CuTiO<sub>2</sub> in P-1, triclinic by r²SCAN+U (remark: the magnetic order is undecided) → magnetic moment 0.25 μB/formula unit
Hf<sub>2</sub>IrN<sub>2</sub> in I4/mmm, tetragonal by r2SCAN (remark: the magnetic order is undecided) → total spin moment 0.09 μB per formula unit
Ni14AlSi in P4/mmm by r2SCAN → net moment 7.87 μB/formula unit
MnF3 in C2/c by PBE+U → total spin moment 4.0 μB/formula unit
BaFeO<sub>3</sub> in Pm-3m, cubic by LDA → total magnetic moment 3.35 μB per formula unit
SnMgTiTe4 in R3m by rVV10 → magnetic moment 0.34 μB/formula unit
MnPd<sub>8</sub>Au<sub>2</sub> in C2/m, monoclinic by r2SCAN → net moment per formula unit 6.29 μB
HfVPtS<sub>6</sub> in P3m1, trigonal by r2SCAN (remark: another spin order may be lower) → total spin moment 1.03 μB/formula unit
UCu2Si2 in I4/mmm by HISS (remark: doubtful: the run may have ended in a false, metastable or unconverged electronic or spin state) → total spin moment 0.33 μB per formula unit
LiMn2Ni9 in P4/mmm by r2SCAN → total spin moment 12.50 μB/formula unit
B2 NiMn in Pm-3m, cubic by revPBE → magnetic moment 4.40 μB per formula unit
ThCr2Si2-type HoFe2Si2 by v2-sregTM → magnetic moment per formula unit 4.97 μB
Na<sub>2</sub>TaNbO<sub>4</sub> in Pmma, orthorhombic by r²SCAN+rVV10 → total magnetic moment 0.00 μB/formula unit
CuFeSeTe in Pmm2 by r2SCAN → total spin moment 0.00 μB/formula unit
Gd2Pt12B5 in P1 by r2SCAN (remark: the magnetic order is undecided) → magnetic moment 0.00 μB per formula unit
Zr2MoO7 in P21/c by r²SCAN+rVV10 → total magnetic moment per formula unit 0.00 μ_B
Ca2AgN in R-3m by r2SCAN → total magnetic moment per formula unit 0.00 μB
BaSrMg<sub>2</sub>Zn<sub>2</sub>P<sub>4</sub> in P-3m1, trigonal by r²SCAN+rVV10 → net moment per formula unit 0.00 μB
Cu2InGaTe4 in I-4 by r²SCAN+rVV10 → total magnetic moment per formula unit 0.00 μB
HgCdO<sub>2</sub> in C2/m, monoclinic by r²SCAN+rVV10 → total magnetic moment per formula unit 0.00 μ_B
BaInSnH in P3m1, trigonal by r2SCAN → magnetic moment 0.00 μB/formula unit
Ir<sub>3</sub>Te<sub>8</sub> in R-3, rhombohedral by PBEsol → total magnetic moment per formula unit 0.00 μB
rocksalt neptunium antimonide by HSE06 → magnetic moment 3.90 μB/formula unit
Heusler Mn2VAl in Fm-3m by LAK → net moment 4.41 μB/formula unit